Calculated properties

r2SCAN gives La2FeC4 (Ibam) a normalized volume derivative of the magnetic moment, (V/M)(dM/dV) of 2.28 and a bulk modulus (K) of 104 GPa.